Calculated properties

According to r2SCAN+U, the (110) surface of spinel ZnFe2O4 (Fd-3m) has a γ_surf of 1.55 J/m2.
At the r2SCAN shifted to the HSE06 gap level, BeZnSn2As4 (I-42m) shows a long-wavelength refractive index of 3.43, an electronic part of the relative permittivity (εel) of 11.8, a refractive index at a wavelength of 589 nm of 4.05, a Δn(λ → ∞) of 0.043, a birefringence at 589 nm of 0.257 and a direct absorption onset at α = 1 μm⁻¹ of 1.00 eV.